Q: What does r2SCAN+D3(BJ) give for 1T-TiS<sub>2</sub> [P-3m1, trigonal]?
A: The volume of the unit cell is 57.02 Å³, the number of formula units Z is 1 and the volume per atom is 19.01 Å³.

Q: What does WC give for CuAgIn<sub>2</sub>S<sub>4</sub> [I-4, tetragonal]?
A: The cell volume is 363.1 Å³ and the number of formula units Z is 2.

Task: estimate the DFT (r2SCAN) result for Tm<sub>3</sub>In [Pm-3m, cubic].
Answer: cell volume 107.8 Å³, number of formula units Z 1 and volume per atom 26.96 Å³

Q: What does SevenNet-l3i5 (machine-learned potential) give for Sr2HfSnO6 [I4/m]?
A: The conventional cell volume (20 atoms) is 276.9 Å³.

Q: What does DFT (r2SCAN) give for Hf<sub>2</sub>Be<sub>2</sub>Tl [Cmmm, orthorhombic]?
A: The cell volume (10 atoms) is 164.5 Å³ and the volume per atom is 16.45 Å³.

Q: What does DFT (r2SCAN) give for NbSi [Immm, orthorhombic]?
A: The unit-cell volume is 133.2 Å³ and the number of atoms in the cell is 8.

Q: What does r2SCAN+U give for SrNiO<sub>2</sub> [Cmcm, orthorhombic]?
A: The volume of the unit cell is 221.4 Å³ and the number of atoms in the cell is 16.

Q: What does DFT (r2SCAN) give for Ca<sub>3</sub>Fe<sub>2</sub>O<sub>5</sub>Cl<sub>2</sub> [I4/mmm, tetragonal]?
A: The cell volume is 344.6 Å³, the number of atoms in the cell is 24 and the volume per atom is 14.36 Å³.

Q: What does DFT (r2SCAN) give for NaHS [Ama2, orthorhombic]?
A: The conventional cell volume (Z = 4) is 264.4 Å³.

Q: What does DFT (PBEsol) give for scheelite YNbO<sub>4</sub>?
A: The cell volume (24 atoms) is 290.7 Å³.

Q: What does DFT (r2SCAN) give for double perovskite Ca<sub>2</sub>TiSiO<sub>6</sub>?
A: The unit-cell volume (Z = 4) is 407.3 Å³.

Q: What does hybrid DFT (HSE06) give for Ti<sub>2</sub>MoVN<sub>4</sub> [P3m1, trigonal] (remark: doubtful)?
A: The conventional cell volume (Z = 1) is 76.73 Å³.